Hf3Zr3Pt4Ni2 [P-1] (2 + 2 superlattice) was studied in GGA-PBEsol, where its cell volume per atom equals 18 Å³/atom. MgZnSn2P3Sb [P1, triclinic] was studied in GGA-PBEsol, where its cell volume per atom equals 25 Å³/atom. Within HSE06 hybrid DFT, GdTlS2 [R-3m, rhombohedral] is found to have an E_f of -1.6 eV/atom. Within r²SCAN+rVV10 with HSE06 band edges, a carbon dopant on a phosphorus site in Sr2ZnP2 [Cmc21, orthorhombic] (Wyckoff site 4a, (x, y, z) = (0, 0.17, 0.72), atomic chemical potentials minimizing the defect formation energy) is found to have an energy of defect formation with the Fermi level at the gap centre of 2.34 eV. Within r2SCAN meta-GGA, HgMg7S6Se2 [P3m1] is found to have an E_f of -1.4 eV/atom. MgAl2Nb6C3 [Cm] (Cm order with 33% unlike pairs) was studied in PET-MAD-S 1.6 (machine-learned potential), where its relative energy taking the Cm atomic ordering with 67% unlike-species pairs as zero equals -3.145 meV atom⁻¹. Tl4Si2Te5Se [P21] (temperature: 600, bands: hse06, carriers: electrons, doping: 19) was studied in perturbation theory (r²SCAN), where its ε_∞ used in AMSET equals 11.4. Within r2SCAN meta-GGA, YSc3Cu2 [Pmc21] is found to have a Bader partial charge averaged over Y sites of 1.30 e, a Bader partial charge averaged over Sc sites of 1.17 e and a Bader partial charge averaged over Cu sites of -2.41 e.